Simulation summary

* monoclinic Ga3Au2MgCa2 [Cm]: DFT (r2SCAN) bulk modulus 66 GPa
* orthorhombic Ag3Sm2RbSe5 [Cmcm]: r2SCAN+rVV10 bulk modulus 45 GPa
* orthorhombic NiCo2B [Pnma]: DFT (r2SCAN) bulk modulus 234 GPa
* CaRh2GaSi [I4mm]: DFT (r2SCAN) bulk modulus 113 GPa
* monoclinic NiY3Ge3 [C2/m]: DFT (r2SCAN) bulk modulus 92 GPa
* BaSr2CaSb2O [I4mm]: r2SCAN+rVV10 bulk modulus 39 GPa
* Zn2ScSbO6 [R3]: DFT (r2SCAN) bulk modulus 189 GPa
* patrónite (vanadium tetrasulphide): r2SCAN+rVV10 bulk modulus 22 GPa
* orthorhombic Cd3CaO4 [Imm2]: DFT (r2SCAN) bulk modulus 112 GPa
* tetragonal TiBa4P4 [P42/nmc]: r2SCAN+rVV10 bulk modulus 44 GPa
* tetragonal Ga3RuBa [I4mm]: MACE-MPA-0 (machine-learned potential) bulk modulus 56 GPa
* orthorhombic Zn6Ti5Mg [Immm]: DFT (r2SCAN) bulk modulus 104 GPa
* tetragonal gallium orthoniobate [I-4]: r2SCAN+rVV10 bulk modulus 6 GPa
* orthorhombic IrMgGe2 [Cmcm]: DFT (r2SCAN) bulk modulus 125 GPa
* orthorhombic InAg2La2 [Cmmm]: DFT (r2SCAN) bulk modulus 54 GPa
* NaY4Th3As6Te2 [R-3m]: DFT (r2SCAN) bulk modulus 67 GPa
* rocksalt titanium(IV) carbide [Fm-3m]: DFT (r2SCAN) bulk modulus 264 GPa; vs experiment: bulk modulus = 242 GPa (rock-salt)
* rhombohedral Ga3AlAs3Bi [R3m]: DFT (PBEsol) bulk modulus 60 GPa
* LaIrAs [I41md]: DFT (r2SCAN) bulk modulus 125 GPa
* monoclinic AlGa2B3N2P4 [Cm]: DFT (PBEsol) bulk modulus 140 GPa
* rhombohedral BiCd2SbO6 [R-3]: PET-OMat-S (machine-learned potential) bulk modulus 120 GPa
* Co5Al4Si [P4/mmm]: DFT (r2SCAN) bulk modulus 201 GPa
* YNiPd [Imma]: DFT (r2SCAN) bulk modulus 130 GPa
* Co4Ni3Pt [P2/m]: SevenNet-l3i5 (machine-learned potential) bulk modulus 230 GPa
* tetragonal Ga2PdIrSr [P4/nmm]: DFT (r2SCAN) bulk modulus 98 GPa
* Sc2Zr3C4 [C2/m]: DFT (r2SCAN) bulk modulus 157 GPa
* tetragonal PtTa [P4/nmm]: DFT (PBEsol) bulk modulus 254 GPa
* LaZnCd [P63/mmc]: PET-OMat-S (machine-learned potential) bulk modulus 47 GPa
* rhombohedral In2Mg2SrBa2 [R-3m]: DFT (r2SCAN) bulk modulus 16 GPa
* cubic VZr31N32 [Pm-3m]: DFT (r2SCAN) bulk modulus 262 GPa
* C28H26Cu2N6S4 [P-1]: r2SCAN+rVV10 bulk modulus 16 GPa
* hexagonal AgCuBa2Sb2 [P-6m2]: r2SCAN+rVV10 bulk modulus 48 GPa